Computed values

LaRh5SnP2 (P4/mmm, tetragonal); DFT-r2SCAN; theoretical bandgap 0.00 eV
W2Se3Te (P3m1); DFT (LDA); theoretical bandgap 0.72 eV